Calculated properties

crystal & symmetry & case & functional & result \\
\hline
CrNbF6 & P-1 & - & r²SCAN+U & phonon entropy Sph(50 K) 22.4 J/(mol K); phonon entropy Sph(100 K) 68.0 J/(mol K); phonon entropy Sph(200 K) 149.6 J/(mol K); phonon entropy Sph(298 K) 212.0 J/(mol K); phonon entropy Sph(600 K) 338.4 J/(mol K); phonon entropy Sph(1000 K) 437.6 J/(mol K) \\
W2V2S5Te3 & Pm & -0.75% biaxial strain parallel to (100) & PBEsol+DMFT & Sommerfeld coefficient γ 20.39 mJ/(mol K²) \\
Sc4FeCu3 & Pmmm & - & PBEsol+DMFT & Sommerfeld coefficient γ 15.640 mJ/(mol K²) \\
La2PdMgSb2O2 & P-4m2 & - & PBEsol+DMFT & Sommerfeld coefficient γ 4.928 mJ/(mol K²) \\
YCo4Ga & F-43m & - & PBEsol+DMFT & Sommerfeld coefficient γ 81.42 mJ/(mol K²) \\
NiPd2Te6 & C2/m & - & r²SCAN+rVV10 & convex hull distance ΔE_hull 6 meV/atom; cohesive energy per atom 3.51 eV/atom; total density of states (TDOS) at EF 0.47 per eV per atom; band-structure Sommerfeld coefficient γ_band 9.99 mJ/(mol K²); D_calc 8.01 g cm⁻³; DFT+SOC formation energy -0.304 eV/atom \\
He (helium) & Fm-3m & - & r²SCAN+rVV10 & phonon entropy Sph(50 K) 57.9 J/(mol K); phonon entropy Sph(100 K) 75.1 J/(mol K); phonon entropy Sph(200 K) 92.4 J/(mol K); phonon entropy Sph(298 K) 102.3 J/(mol K); phonon entropy Sph(600 K) 119.8 J/(mol K); phonon entropy Sph(1000 K) 132.5 J/(mol K) \\
Ca2MgTe3 & P-3m1 & - & r²SCAN & S_298.15 241.74 J/(mol K) \\
Sc8As3P3S & R-3m & - & r²SCAN & convex hull distance ΔE_hull 50 meV/atom; cohesive energy per atom 5.19 eV/atom; total density of states (TDOS) at EF 0.34 per eV per atom; band-structure Sommerfeld coefficient γ_band 12.0 mJ/(mol K²); D_calc 3.88 g cm⁻³ \\
V4MnAl & C2/m & - & r²SCAN & convex hull distance ΔE_hull 119 meV/atom; cohesive energy per atom 4.39 eV/atom; total density of states (TDOS) at EF 0.77 per eV per atom; band-structure Sommerfeld coefficient γ_band 10.98 mJ/(mol K²); D_calc 5.87 g cm⁻³ \\
SmAgO2 & R-3m & - & r²SCAN, harmonic & ratio of the frequencies just above and just below the lowest phonon gap in r2SCAN (1 for a gapless spectrum) 1.2; zero-point energy (r2SCAN) 48.5 meV/atom; DFT (r2SCAN) vibrational entropy at T = 298 K 118.4 J/(mol K) \\
CrAmI6 & C2/m & - & r²SCAN+U+rVV10 & convex hull distance ΔE_hull 68 meV/atom; total density of states (TDOS) at EF 0.11 per eV per atom; band-structure Sommerfeld coefficient γ_band 2.16 mJ/(mol K²); D_calc 5.41 g cm⁻³; DFT+SOC formation energy -0.892 eV/atom \\
Ta4TiCrFe2 & P4/mmm & - & PBEsol+DMFT & Sommerfeld coefficient γ 17.712 mJ/(mol K²) \\
Ti2NiIr2CuGa2 & P-4m2 & - & r²SCAN & convex hull distance ΔE_hull 58 meV/atom; cohesive energy per atom 5.36 eV/atom; total density of states (TDOS) at EF 0.43 per eV per atom; band-structure Sommerfeld coefficient γ_band 8.16 mJ/(mol K²); D_calc 11.18 g cm⁻³; DFT+SOC formation energy -0.620 eV/atom \\
AgBiF4 & P4/mmm & - & r²SCAN & phonon entropy Sph(50 K) 25.8 J/(mol K); phonon entropy Sph(100 K) 72.0 J/(mol K); phonon entropy Sph(200 K) 148.2 J/(mol K); phonon entropy Sph(298 K) 201.6 J/(mol K); phonon entropy Sph(600 K) 301.8 J/(mol K); phonon entropy Sph(1000 K) 377.4 J/(mol K) \\
MnAs2 & Pnnm & - & PBEsol+DMFT & Sommerfeld coefficient γ 24.987 mJ/(mol K²) \\